{"compound": "tetragonal La₂Ni₃ZnSi₄", "space_group": "No. 115", "method": "DFT (r2SCAN)", "redness minus yellowness (a* − b*)": 3.9}
{"compound": "tetragonal Cu₈Ge", "space_group": "No. 139", "method": "DFT (r2SCAN)", "redness minus yellowness (a* − b*)": -5.3}